DFT results

* Ca3Pd2In3Ge (P-62m): r2SCAN colour CIELAB (L*) 80, colour CIELAB (a*) -4, colour CIELAB (b*) -1, colour CIELAB (C*) 4
* Y3Mg2Au3 (No. 193): r2SCAN colour CIELAB (L*) 82, colour CIELAB (a*) 1, colour CIELAB (b*) 12, colour CIELAB (C*) 12
* Y2IrAl4Ge2 (No. 139): r2SCAN colour CIELAB (L*) 71, colour CIELAB (a*) 1, colour CIELAB (b*) -3, colour CIELAB (C*) 3
* BaNi2Si (No. 59): r2SCAN colour CIELAB (L*) 78, colour CIELAB (a*) -3, colour CIELAB (b*) 9, colour CIELAB (C*) 10
* Ti4WPd3 (No. 123): r2SCAN colour CIELAB (L*) 78, colour CIELAB (a*) 0.00, colour CIELAB (b*) 8, colour CIELAB (C*) 8
* BaSrLa2Ir (P4/mmm): r2SCAN colour CIELAB (L*) 78, colour CIELAB (a*) -4, colour CIELAB (b*) 4, colour CIELAB (C*) 6
* HfPd14Al (No. 123): r2SCAN colour CIELAB (L*) 81, colour CIELAB (a*) 2, colour CIELAB (b*) 2, colour CIELAB (C*) 2
* CaScMgPt2 (No. 119): r2SCAN colour CIELAB (L*) 71, colour CIELAB (a*) 0.00, colour CIELAB (b*) 3, colour CIELAB (C*) 3
* Ca3Hf2ZrAs6 (No. 12): r2SCAN colour CIELAB (L*) 71, colour CIELAB (a*) 0.00, colour CIELAB (b*) 18, colour CIELAB (C*) 18
* VRh4Zn3 (Pmmm): r2SCAN colour CIELAB (L*) 82, colour CIELAB (a*) 0.00, colour CIELAB (b*) 2, colour CIELAB (C*) 2
* CaMgCuGe2 (No. 119): r2SCAN colour CIELAB (L*) 73, colour CIELAB (a*) -1, colour CIELAB (b*) -3, colour CIELAB (C*) 3
* TmNiGe3 (No. 65): r2SCAN colour CIELAB (L*) 79, colour CIELAB (a*) 0.00, colour CIELAB (b*) 3, colour CIELAB (C*) 3
* Hf5Rh4Zn (No. 123): r2SCAN colour CIELAB (L*) 76, colour CIELAB (a*) 0.00, colour CIELAB (b*) 14, colour CIELAB (C*) 14
* AgZn6Ga (No. 38): r2SCAN colour CIELAB (L*) 95, colour CIELAB (a*) -1, colour CIELAB (b*) 9, colour CIELAB (C*) 9
* CaNi4Zn (No. 187): r2SCAN colour CIELAB (L*) 83, colour CIELAB (a*) 0.00, colour CIELAB (b*) 7, colour CIELAB (C*) 7
* YSc2Cu4Ge4 (No. 71): r2SCAN colour CIELAB (L*) 76, colour CIELAB (a*) 0.00, colour CIELAB (b*) 0.00, colour CIELAB (C*) 0.00